First-principles data

TiWO4 (space group C2/m) | r2SCAN+rVV10 | a-axis plasma frequency: 1.76 eV | plasma energy along the b direction: 1.57 eV | c-axis plasma frequency: 1.86 eV | free-carrier plasma frequency along the direction where it is highest: 2.12 eV
Mg5SbI4 (space group I4/m) | r2SCAN+rVV10 | a-axis plasma frequency: 3.48 eV | plasma energy along the b direction: 3.48 eV | c-axis plasma frequency: 4.89 eV | free-carrier plasma frequency along the direction where it is highest: 4.89 eV